Calculated properties

ZnPd5Zr6 (space group P-1) was studied in DFT (r2SCAN), where its magnetic moment per atom equals 0.00 μ_B/atom.
Zn5MgTe6 (space group P3m1) was studied in DFT (r2SCAN), where its unit cell dimension a equals 4.356 angstrom, its lattice parameter c equals 21.48 angstrom, its density equals 5.256 g/cm^3 and its average distance from each atom to its closest neighbor equals 2.657 angstrom.
Within DFT (LDA), delta-Sb2Te (uniaxially strained by +1.5% along [11-20]) is found to have a density of electronic states g(E) within roughly 0.2 eV on either side of the Fermi level of 0.065 states/eV per atom.
Within r2SCAN+rVV10, K4AgPu3S8 (space group C2/m) is found to have a plasma energy ħω_p of 0.33 eV, a Fermi velocity vF (rms) of 0.45 ×10⁵ m/s, a ρλ of 233 ×10⁻¹⁶ Ω m², a lowest Drude plasma frequency of 0.06 eV, a highest plasma frequency ωp in any direction of 0.43 eV and a ρ0λ along the best axis of 148 ×10⁻¹⁶ Ω m².
Zn2Be2STe3 (space group Pmm2) (0.5 GPa) was studied in DFT-PBEsol, where its me* equals 0.33 m_0.
Within r2SCAN+rVV10, Ga2In2HgCl6 (space group P-1) is found to have a n(Hg 5d) per atom summed over filled states of 10, a mercury 5d band centre (filled states only, valence band top at zero) of -5.04 eV, a n(In 5s) per atom summed over filled states of 1.9, an indium 5s band centre (filled states only, valence band top at zero) of -2.49 eV, a n(In 5p) per atom summed over filled states of 0.8 and a n(Ga 4s) per atom summed over filled states of 1.0.
TiGa2MgO6 (space group R3) was studied in DFT (r2SCAN) (remark: signs depend on the cell's orientation), where its second-order nonlinear coefficient d11 equals 6.14 pm/V, its second-order nonlinear coefficient d33 equals 1.48 pm/V, its second-order nonlinear coefficient d22 equals 0.72 pm/V and its second-order nonlinear coefficient d31 equals -0.26 pm/V.
NpCa2SrN4 (space group Imma) was studied in DFT (r2SCAN), where its calculated smallest direct gap equals 1.12 eV and its bandgap calculated with spin–orbit coupling (SOC) equals 0.77 eV.
Ca3Ni2Si4 (space group C2/m) was studied in DFT (r2SCAN), where its interband ε2 at 3 eV equals 8.5 and its interband ε2 at 5 eV equals 6.4.
the AgNiTi(110) surface (space group I4mm) (slab thickness = 6.7 Å) was studied in DFT-PBEsol, where its density of electronic states g(E) within roughly 0.2 eV on either side of the Fermi level equals 0.778 states/eV per atom.
HgCuRb2Cl6 (space group I4/mmm) was studied in hybrid DFT (HSE06), where its calculated E_gap equals 2.14 eV.
Within DFT (r2SCAN), SrNiCu2Ga4 (space group R-3m) is found to have a color coordinate L* of 75, an a* coordinate in CIELAB color space of 6, a CIELAB b* of -1 and a chroma (C*ab) of 7.
Within DFT (r2SCAN), Be2MgSe3 (space group Cc) is found to have a vibrational Helmholtz energy A_vib at 50 K of 50 meV per atom, a vibrational Helmholtz energy A_vib at 100 K of 47 meV per atom, a vibrational Helmholtz energy A_vib at 200 K of 34 meV per atom, a vibrational Helmholtz energy A_vib at 298 K of 12 meV per atom, a vibrational Helmholtz energy A_vib at 600 K of -94 meV per atom and a vibrational Helmholtz energy A_vib at 1000 K of -293 meV per atom.
1L-InSe contacted by graphite was studied in r2SCAN+rVV10 with HSE06 band edges (remark: this method failed a lab check: a barrier's change between two contacts, against spectra), where its Schottky barrier Φn equals 0.391 eV and its Schottky barrier Φp equals 2.021 eV.
Within DFT (r2SCAN), the Pd5As(11-1) surface (space group C2/m) (outermost layer a half-occupied layer of Pd, subsurface Pd) is found to have an E_surf of 1.42 J/m².
MgGeO2 (space group I4mm) was studied in RPA@r2SCAN (remark: doubtful: it includes the strain energy of another functional's geometry), where its enthalpy of formation equals -1.91 eV atom⁻¹.